Calculated properties

[r²SCAN+U] orthorhombic Ca2Ni5O8 (Immm): density = 5.33 g/cm³, energy above competing phases = 265 meV/atom, states at Fermi level = 0.43 per eV per atom